When the (311) Pt₈Al surface (space group C2/m) is calculated with r2SCAN meta-GGA (remark: on (311), O next to Al, H to Pt), the E_a(H₂O* dissociation, r2SCAN) is 0.47 eV, the energy of dissociatively adsorbed H₂O with adjacent fragments, using the r²SCAN functional is -0.63 eV and the transition-state energy E_TS for dissociative adsorption of H₂O (r²SCAN) is -0.3 eV.